## tetragonal Au2 Hg1 Zn2 [I4/mmm, No. 139]
r2SCAN+rVV10 results
cell volume V: 169.2 Å³
number of atoms in the cell: 10

## InAl7N2As6 [Pmm2]
r²SCAN results
conventional cell volume: 315.2 Å³
number of atoms in the cell: 16

## cubic Hg4 S1 Te3 [P-43m, No. 215]
PBEsol+D3(BJ) results
volume of the unit cell (8 atoms): 247.5 Å³

## Ruddlesden-Popper Sr2TiO4 [I4/mmm]
r²SCAN results
cell volume (Z = 2): 191.3 Å³
volume per atom: 13.66 Å³

## tetragonal Al2 As1 Cu1 Te2 [I-4m2, No. 119]
LDA+U results
unit-cell volume (Z = 2): 299.6 Å³
volume per atom: 24.96 Å³

## tetragonal F6 K2 Mn1 Pd1 [P4/mmm, No. 123]
r2SCAN+U results
cell volume (Z = 1): 153.9 Å³

## monoclinic N2 Nb1 Ta1 [C2, No. 5]
PET-OMat-S (machine-learned potential) results
unit cell volume: 279.6 Å³
number of formula units Z: 6
volume per atom: 11.65 Å³

## monoclinic C2 Si3 Sn1 [Cm, No. 8]
r²SCAN results
unit cell volume: 384.6 Å³
number of formula units Z: 4
volume per atom: 16.03 Å³

## tetragonal Si1 Tb1 Ti1 [P4/nmm, No. 129]
r²SCAN results
unit-cell volume (6 atoms): 124.6 Å³

## monoclinic Co2 In2 Sb1 Sn1 [Cm, No. 8]
GGA-PBEsol results
volume of the conventional unit cell (Z = 2): 228.5 Å³
volume per atom: 19.04 Å³

## orthorhombic Mo6 V5 W1 [Immm, No. 71]
r²SCAN results
volume of the conventional unit cell (24 atoms): 349.4 Å³

## LiMn6Ga2Sn4 [P6/mmm]
r²SCAN results
volume of the unit cell: 231.8 Å³
number of atoms in the cell: 13
volume per atom: 17.83 Å³

## monoclinic Au2 Mg1 S1 Se3 Si1 [Cm, No. 8]
r²SCAN results
conventional cell volume (Z = 2): 380.8 Å³

## hexagonal Li2 Ni1 Si1 [P63/mmc, No. 194]
r²SCAN results
unit cell volume: 112.2 Å³
number of atoms in the cell: 8

## rhombohedral I1 Mg2 Sb1 [R3m, No. 160]
PBE+D3(BJ) results
unit cell volume (hexagonal axes, Z = 3): 419.2 Å³
volume per atom: 34.93 Å³

## monoclinic Rb3CmBr6 [P21/c, No. 14]
r2SCAN+rVV10 results
cell volume V: 770.8 Å³
number of atoms in the cell: 20